formula; space group; functional; result
CsSrH2F; P4/mmm; LDA; "cell volume V 102.9 Å³; number of formula units Z 1; volume per atom 20.58 Å³"
GaAl2P2Sb; I-4m2; rSCAN; cell volume V (12 atoms) 277.6 Å³
rock-salt TiC; Fm-3m; HSE06; "cell volume (8 atoms) 79.79 Å³; volume per atom 9.974 Å³"
monoclinic PdSe2O5; C2/c, no. 15; r²SCAN+rVV10; "conventional cell volume 458.9 Å³; number of atoms in the cell 32"
tetragonal Cs3MgICl4; I4/mcm, no. 140; r²SCAN+rVV10; "unit-cell volume 1344 Å³; number of formula units Z 4"
hexagonal ThZnAsN; P6_3mc, no. 186; r2SCAN; "volume of the conventional unit cell 309.1 Å³; number of formula units Z 4"
cubic ZrPtGe; F-43m, no. 216; PBEsol; unit cell volume (12 atoms) 230.7 Å³
rhombohedral PbBi2Se4; R-3m, no. 166; HSE06+D3; "cell volume (hexagonal axes) 569.7 Å³; number of formula units Z 3"
orthorhombic copper niobium sulfide; Fmm2, no. 42; r²SCAN+rVV10; "conventional cell volume 620.5 Å³; number of formula units Z 4"
monoclinic CoNiAu2Sn4; P2/m, no. 10; r2SCAN; cell volume V (8 atoms) 155.4 Å³
rhombohedral SrAlGaB2O7; R3, no. 146; r2SCAN; "cell volume V (hexagonal axes) 514.1 Å³; number of formula units Z 3"
tetragonal Ta2N2SeS; P4mm, no. 99; r2SCAN; "cell volume 80.24 Å³; number of atoms in the cell 6"